Calculated properties

With LDA, we obtain for GaAl2B2As5 (R3m, rhombohedral) a cell volume (hexagonal axes) of 559.5 Å³, a number of atoms in the cell of 30 and a volume per atom of 18.65 Å³. Calculations on SrPdAlSi2 (I-4m2, tetragonal) with r²SCAN yield a cell volume (10 atoms) of 186.4 Å³ and a volume per atom of 18.64 Å³. With PET-OMat-S (machine-learned potential), we obtain for TiC (P63/mmc) a cell volume (Z = 2) of 48.70 Å³. With PBE+D3(BJ), we obtain for HfPtSe4 (P2/m, monoclinic) a cell volume of 134.4 Å³ and a number of atoms in the cell of 6. Calculations on monoclinic CuO with r2SCAN+U yield a cell volume (Z = 4) of 84.88 Å³. With PBE, we obtain for BaSnF6 (Fm-3m, cubic) a cell volume (Z = 4) of 777.3 Å³. Calculations on Ti2MoSb (P4/mmm, tetragonal) with LDA yield a cell volume (4 atoms) of 65.76 Å³. Calculations on CoPt2Pd2 (I4/mmm, tetragonal) with EAM (force field) yield a cell volume (10 atoms) of 139.6 Å³ and a volume per atom of 13.96 Å³. Calculations on beta-quartz GeO2 with PBEsol (remark: doubtful) yield a cell volume (Z = 3) of 147.8 Å³. Calculations on beta-brass (CuZn) (Pm-3m) with PBE yield a cell volume of 26.11 Å³ and a number of formula units Z of 1. Calculations on ordered Cs0.5Rb0.5NbN2 (F-43m, cubic) with PBEsol yield a cell volume of 692.2 Å³ and a number of atoms in the cell of 32. With r2SCAN+U, we obtain for YMnO3 (P63cm) a cell volume (30 atoms) of 373.5 Å³. Calculations on LaNiBN (P4/nmm, tetragonal) with PET-OMAD-S (machine-learned potential) yield a cell volume of 102.6 Å³, a number of formula units Z of 2 and a volume per atom of 12.83 Å³. Calculations on MoZr2N (C2/m, monoclinic) with PBEsol yield a cell volume of 130.0 Å³ and a number of atoms in the cell of 8. Calculations on Ti2Ni3Ir3 (Pmmm, orthorhombic) with r2SCAN+rVV10 yield a cell volume (8 atoms) of 102.6 Å³. Calculations on LuNiSi2 (Cmcm, orthorhombic) with AM05 yield a cell volume of 233.6 Å³, a number of formula units Z of 4 and a volume per atom of 14.60 Å³. With revTPSS, we obtain for Na2B8O13 (P21/c) a cell volume (92 atoms) of 1018 Å³. Calculations on Ta3MoSi2 (Fmm2, orthorhombic) with r²SCAN yield a cell volume (Z = 4) of 375.2 Å³ and a volume per atom of 15.63 Å³. Calculations on CuRu3 (Pm-3m, cubic) with PBEsol yield a cell volume (4 atoms) of 52.13 Å³. With PET-OMAD-S (machine-learned potential), we obtain for AgCu2Al (P4/mmm, tetragonal) a cell volume of 53.71 Å³ and a number of atoms in the cell of 4. With PBEsol, we obtain for Al2WMo3 (P2/m) a cell volume of 90.99 Å³, a number of atoms in the cell of 6 and a volume per atom of 15.16 Å³. With PBEsol, we obtain for Cu2PbGeS4 (I-4, tetragonal) a cell volume of 339.1 Å³ and a number of formula units Z of 2. With HSEsol, we obtain for In24Al7SbP32 (P-43m, cubic) a cell volume of 1539 Å³, a number of atoms in the cell of 64 and a volume per atom of 24.04 Å³. With r²SCAN, we obtain for Cs2SnH6 (P-3m1, trigonal) a cell volume (Z = 1) of 164.4 Å³.